Formula & Space group & Method & Result \\
\hline
Al₂Au₈Sc & C2/m & DFT (r2SCAN) & N_3d(E_F) of Sc in states/(eV·Sc atom) 0.56; N_5d(E_F) of Au in states/(eV·Au atom) 0.065; N_3p(E_F) of Al in states/(eV·Al atom) 0.27 \\
Co₂Nb₂Pt & P4/mbm & DFT (r2SCAN) & real relative permittivity (n² − k²) at 633 nm 10; imaginary permittivity ε″ at 633 nm 29 \\